Computed values

With r2SCAN, we obtain for SrNiGa₃ in Cmcm, orthorhombic a width of the hyperbolic region of 0.00 eV and an interband ε2 averaged over 800–2500 nm of 43. Calculations on Zr₅Si₂P₂ in Cmce, orthorhombic with r2SCAN yield a shear modulus of elasticity of 53.9 GPa, a tensile modulus of 144 GPa, a Poisson's ratio σ of 0.33, a mass per unit volume of 5.78 g/cc, a bulk modulus of elasticity of 144 GPa and a universal elastic anisotropy index of 8.6. With HSE06, we obtain for BaHf(PO4)2 in P-3m1 an ε∞ of 2.74, a refractive index of 1.66, a n_max − n_min of 0.005, an optical reflectivity at photon energies below Eg of 0.061 and an electronic polarizability volume of 15.8 Å³ per formula unit. With HSE06, we obtain for SnGeO₄ in Cmmm, orthorhombic an E_f of -1.6 eV per atom. With MACE-MPA-0 (machine-learned potential), we obtain for CdO in P63mc a lowest zone-centre optic mode frequency (negative when imaginary) of 37.76 cm^-1. Calculations on CdSiP2 in I-42d with r2SCAN yield a maximum longitudinal piezoelectric modulus e of 0.14 C m⁻², a largest longitudinal piezoelectric charge coefficient of 1.2 pC/N, a maximum shear piezoelectric response d_shear of 3.2 pC/N, an absolute value of the hydrostatic piezoelectric charge coefficient of 0.0 pC/N, a piezoelectric voltage constant g33 maximized over crystal orientation of 10.8 mV m/N and a maximum k_t² of 0.1 %. With the bands' velocities (r²SCAN, with PBEsol's spin-orbit correction), we obtain for Sc₂BiTe in R3̄m, rhombohedral a plasma frequency (r2SCAN, with any SOC correction) of 3.97 eV. With r²SCAN+rVV10 shifted to the HSE06 gap, we obtain for C₂₈H₄₀O₂ in P1̄, triclinic a calculated absorption onset relative to the band gap of 0.12 eV and an energy at which direct absorption first reaches 10 per micrometre of 2.13 eV. With r2SCAN, we obtain for TiRh₄Zn₂Ge in P4/mmm, tetragonal (P4/mmm atomic arrangement with 33% mixed pairs) a calculated band gap Eg of 0.0 eV. Calculations on In₂ThSnTe₄ in P2/m, monoclinic with r²SCAN+rVV10 yield an electron band mass of 1.00 m0. With PBEsol, we obtain for Ba8Ca in I4/mmm (remark: without LO-TO splitting) a highest-frequency Γ mode without LO–TO splitting of 100 cm^-1. With r2SCAN, we obtain for the (110) face of La₂AsSb in P4/mmm, tetragonal (d_slab = 15.7 Å) a mean nearest-neighbour distance of 3.120 Å, a slab thickness d between the centres of the outermost atoms of 13.12 Å and a minimum nearest-neighbour distance of 3.001 Å. Calculations on VPt in Pm-3m (on the lattice of VRu) with HSE06 yield a largest local spin magnetic moment μ_spin of 2.189 μ_B. With r2SCAN, we obtain for LiSiON in Pca21 a ∂Eg/∂p of 73.1 meV/GPa, a calculated slope of Eg versus the natural logarithm of volume of -8.06 eV, a calculated direct-gap volume deformation potential aV of -9.16 eV and a bulk modulus of elasticity of 110 GPa. Calculations on Cr₄PtPd₂Ni₃ in P4mm, tetragonal with PBEsol (remark: not the ground state; doubtful) yield a total magnetic moment per atom of 0.1 μ_B/atom. Calculations on vanadium disilicide (VSi₂) in P6₂22, hexagonal with a learned potential, quasi-harmonic to first order, on a structure that the potential relaxed and DFT didn't yield an average linear thermal expansion coefficient at 300 K (machine-learning potential) of 8.3 ×10⁻⁶ K⁻¹, an average coefficient of linear thermal expansion between 300 and 1000 K from a machine-learned interatomic potential of 9.4 ×10⁻⁶ K⁻¹, a mean Grüneisen constant at 300 K using a machine-learned force field of 1.57, a thermal pressure coefficient at 300 K from a machine-learning potential of 4.29 MPa/K, a linear thermal expansion coefficient along the a axis at 300 K from a machine-learning potential of 8.8 ×10⁻⁶ K⁻¹ and an αb (300 K, MLIP) of 8.8 ×10⁻⁶ K⁻¹. In the lab, VSi2 (P6222) shows a linear thermal expansion coefficient of 11.2 10⁻⁶/K (298 K). With MACE-MPA-0 (machine-learned potential), we obtain for GeSi₃ in I4̄2d, tetragonal ([100] axis strained uniaxially by +1.5%) a lowest zone-centre optic mode frequency (negative when imaginary) of 123.9 cm^-1. Calculations on Ca2Mo3O8 in P63mc with r²SCAN+U yield an rms vibrational amplitude of calcium in the c direction at 298 K of 0.095 Å, a u_rms of Ca perpendicular to c at 298 K of 0.085 Å, an rms vibrational amplitude of molybdenum in the c direction at 298 K of 0.087 Å, a u_rms of Mo perpendicular to c at 298 K of 0.066 Å, an rms vibrational amplitude of oxygen in the c direction at 298 K of 0.102 Å and a u_rms of O perpendicular to c at 298 K of 0.084 Å. Calculations on free carriers (electrons) in HP-potassium triborate in C2/c, monoclinic with r²SCAN with spin–orbit coupling yield a thermopower at 900 K for a doping level of 1e+18 cm⁻³ of -582 μV K⁻¹, a thermopower at 900 K for a doping level of 1e+19 cm⁻³ of -385 μV K⁻¹ and a thermopower at 900 K for a doping level of 1e+20 cm⁻³ of -197 μV K⁻¹. With r²SCAN+U+rVV10, we obtain for FeC₄O₄·2H₂O in R3̄, rhombohedral a mean on-site interatomic force constant (IFC) for Fe of 178 N/m, a mean on-site interatomic force constant (IFC) for H of 251 N/m, a mean on-site interatomic force constant (IFC) for C of 784 N/m and a mean on-site interatomic force constant (IFC) for O of 460 N/m. With HSE06, we obtain for Na2BaGeO4 in I-42m a calculated minimum direct band gap of 5.35 eV, a calculated E_gap with SO coupling of 5.29 eV, a mass per unit volume of 4.47 g/cc and an energy above the convex hull of competing phases of 12 meV/atom. Calculations on C₁₃H₁₄BrNO in P2₁, monoclinic with r²SCAN+rVV10 yield an E_f of -0.1 eV per atom. With r²SCAN+rVV10, we obtain for TlNdTe₂ in R3̄m, rhombohedral a high-frequency edge of the phonon DOS of 160 cm^-1, a maximum ωLO(Γ) of 160 cm^-1, an arithmetic mean of the phonon frequencies of 81 cm^-1, a Debye temperature from the mean lattice vibrational frequency of 155 K, a maximum phonon gap width Δω_max of 0 cm^-1 and a vibrational zero-point energy of 15.0 meV/atom. Calculations on TlAl₃Te₅ in P2₁, monoclinic with r2SCAN yield a mass per unit volume of 4.92 g/cc, an energy above the convex hull of competing phases of 38 meV/atom and an E_coh of 3.22 eV per atom.